Computed values

r2SCAN+rVV10 run on Al2In4N5P (space group #156) finished: conventional cell volume (12 atoms) = 180.3 Å³, volume per atom = 15.02 Å³
vdW-DF3-opt2 run on HfHg2I6 (space group #148) finished: cell volume (hexagonal axes, Z = 3) = 1005 Å³
HSE06 hybrid DFT run on FeMn2Si2 (space group #71) (remark: doubtful: it relaxed to a cell whose proportions differ from the given one's by over 8%) finished: cell volume V = 140.1 Å³, number of formula units Z = 2
PET-OMAD-S+D3(BJ) (machine-learned potential) run on AsNa3Se4 (space group #217) finished: unit-cell volume = 356.2 Å³, number of formula units Z = 2
PBE+U run on CaMn2O6Sr3 (space group #8) finished: volume of the unit cell = 359.8 Å³, number of formula units Z = 2, volume per atom = 14.99 Å³
DFT (PBEsol) run on Al4MnPd3 (space group #123) finished: unit cell volume = 108.7 Å³, number of formula units Z = 1
r2SCAN meta-GGA run on B2 MnZn (space group #221) finished: unit-cell volume (Z = 1) = 28.18 Å³, volume per atom = 14.09 Å³
PET-OMat-S (machine-learned potential) run on CsLi3S2 (space group P-3m1) finished: cell volume = 201.7 Å³, number of formula units Z = 1, volume per atom = 33.61 Å³
r2SCAN meta-GGA run on CsKCd2OSe2 (space group Cm) finished: unit-cell volume (14 atoms) = 390.2 Å³, volume per atom = 27.88 Å³
GFN1-xTB (tight binding) run on Al3As2P (space group #9) finished: cell volume (24 atoms) = 515.8 Å³, volume per atom = 21.49 Å³
r2SCAN meta-GGA run on AmF6NaRb2 (space group #87) finished: unit cell volume (20 atoms) = 362.6 Å³
MACE-MPA-0 (machine-learned potential) run on Zn3Zr (space group #194) finished: unit cell volume = 132.4 Å³, number of formula units Z = 2
r2SCAN+rVV10 run on F2H4N2Sn (space group #12) finished: cell volume V (Z = 2) = 165.6 Å³
r2SCAN+D3(BJ)-ATM run on AlCl5Y4 (space group #12) finished: unit cell volume (Z = 2) = 538.2 Å³
r2SCAN meta-GGA run on OsPTe (space group #14) finished: volume of the conventional unit cell (12 atoms) = 225.7 Å³
r2SCANh+SOC run on Na3AsS4 (space group Pmn21) finished: unit-cell volume (16 atoms) = 430.9 Å³
r2SCAN+rVV10 run on As2K3 (space group #4) finished: unit cell volume = 753.4 Å³, number of formula units Z = 4
MACE-MPA-0 (machine-learned potential) run on NbO6V2 (space group #164) finished: unit cell volume = 89.60 Å³, number of formula units Z = 1
vdW-DF3-opt1 run on Ag2TlBiCl6 (space group R3) finished: volume of the unit cell (hexagonal axes) = 813.8 Å³, number of formula units Z = 3
AM05 run on Ta3W2Mo (space group Cmmm) finished: unit cell volume (12 atoms) = 196.1 Å³
DFT (PBEsol) run on N2NbTi (space group #187) finished: unit-cell volume (4 atoms) = 39.53 Å³
SG4 run on Al2Cu2IrPtTi2 (space group #115) finished: unit cell volume (8 atoms) = 111.5 Å³
PET-MAD-S 1.6 (machine-learned potential) run on Ga6La3Sc4Y2 (space group #22) finished: conventional cell volume (60 atoms) = 1513 Å³
DFT (PBEsol) run on Cu3MnTe4 (space group #215) finished: unit cell volume = 189.3 Å³, number of atoms in the cell = 8, volume per atom = 23.66 Å³
r2SCAN meta-GGA run on AlB2-type LuSi2 finished: volume of the unit cell (3 atoms) = 53.73 Å³
SevenNet-0 (machine-learned potential) run on ScSe3Zr (space group #188) finished: cell volume (Z = 2) = 247.6 Å³
r2SCAN meta-GGA run on BiO4Pu (space group #141) finished: volume of the conventional unit cell = 317.8 Å³, number of formula units Z = 4
r2SCAN+rVV10 run on GeS (space group #63) finished: volume of the unit cell = 160.4 Å³, number of atoms in the cell = 8
r2SCAN meta-GGA run on AlB2-type B2Nb finished: volume of the conventional unit cell = 27.70 Å³, number of formula units Z = 1
DFT (PBEsol) run on AgCuInSn (space group #31) finished: volume of the unit cell (8 atoms) = 158.9 Å³
SevenNet-0 (machine-learned potential) run on AuNi4Sc (space group #216) finished: unit cell volume (24 atoms) = 317.7 Å³, volume per atom = 13.24 Å³
r2SCAN meta-GGA run on AsKP2S6 (space group #1) finished: cell volume (Z = 1) = 276.9 Å³